Computed values

[DFT (r2SCAN)] CuO8W2Yb in P2/c, #13, 600 K: intragranular κ_lat along the a axis (grain size 100 nm) = 1.6 W/mK, intragrain lattice thermal conductivity along b for a grain size of 100 nm = 0.72 W/mK, intragranular κ_lat along the c axis (grain size 100 nm) = 1.2 W/mK
[DFT (r2SCAN)] trigonal O2SY2, 600 K: intragranular κ_lat along the a axis (grain size 100 nm) = 5.9 W/mK, intragrain lattice thermal conductivity along b for a grain size of 100 nm = 5.9 W/mK, intragranular κ_lat along the c axis (grain size 100 nm) = 3.5 W/mK
[DFT (r2SCAN)] CuGeInS4 in I-4, #82, 600 K: intragranular κ_lat along the a axis (grain size 100 nm) = 1.7 W/mK, intragrain lattice thermal conductivity along b for a grain size of 100 nm = 1.7 W/mK, intragranular κ_lat along the c axis (grain size 100 nm) = 2.6 W/mK
[DFT (r2SCAN)] Ca3GeN3 in R-3, #148, 600 K: intragranular κ_lat along the a axis (grain size 100 nm) = 2.8 W/mK, intragrain lattice thermal conductivity along b for a grain size of 100 nm = 2.8 W/mK, intragranular κ_lat along the c axis (grain size 100 nm) = 2.6 W/mK
[r2SCAN+U] SrV2(P2O7)2 in P-1, at 600 K: intragranular κ_lat along the a axis (grain size 100 nm) = 1.8 W/mK, intragrain lattice thermal conductivity along b for a grain size of 100 nm = 1.8 W/mK, intragranular κ_lat along the c axis (grain size 100 nm) = 1.4 W/mK
[DFT (r2SCAN)] CuPSe in Pnma, #62, 300 K (remark: metallic, and in good metals electrons carry most of the heat; the lattice part leaves out scattering by electrons, so may be too high): intragranular κ_lat along the a axis (grain size 100 nm) = 3.6 W/mK, intragrain lattice thermal conductivity along b for a grain size of 100 nm = 4.8 W/mK, intragranular κ_lat along the c axis (grain size 100 nm) = 3.5 W/mK
[r2SCAN+rVV10] monoclinic GeP in C2/m, at 300 K: intragranular κ_lat along the a axis (grain size 100 nm) = 3.2 W/mK, intragrain lattice thermal conductivity along b for a grain size of 100 nm = 22 W/mK, intragranular κ_lat along the c axis (grain size 100 nm) = 4.6 W/mK
[r2SCAN+U] HoVO3 in Pnma, at 600 K: intragranular κ_lat along the a axis (grain size 100 nm) = 2.8 W/mK, intragrain lattice thermal conductivity along b for a grain size of 100 nm = 2.7 W/mK, intragranular κ_lat along the c axis (grain size 100 nm) = 2.5 W/mK
[DFT (r2SCAN)] Sc2P3N7 in P-421m, at 600 K: intragranular κ_lat along the a axis (grain size 100 nm) = 4.0 W/mK, intragrain lattice thermal conductivity along b for a grain size of 100 nm = 4.0 W/mK, intragranular κ_lat along the c axis (grain size 100 nm) = 3.2 W/mK
[r2SCAN+rVV10] Ba3BPS7 in Pnma, at 300 K: intragranular κ_lat along the a axis (grain size 100 nm) = 0.55 W/mK, intragrain lattice thermal conductivity along b for a grain size of 100 nm = 0.71 W/mK, intragranular κ_lat along the c axis (grain size 100 nm) = 0.53 W/mK
[DFT (r2SCAN)] HLaO in P4/nmm, #129, 600 K: intragranular κ_lat along the a axis (grain size 100 nm) = 3.8 W/mK, intragrain lattice thermal conductivity along b for a grain size of 100 nm = 3.8 W/mK, intragranular κ_lat along the c axis (grain size 100 nm) = 3.1 W/mK
[DFT (r2SCAN)] N2SeZr2 in P6_3/mmc, #194, 300 K: intragranular κ_lat along the a axis (grain size 100 nm) = 14 W/mK, intragrain lattice thermal conductivity along b for a grain size of 100 nm = 14 W/mK, intragranular κ_lat along the c axis (grain size 100 nm) = 7.7 W/mK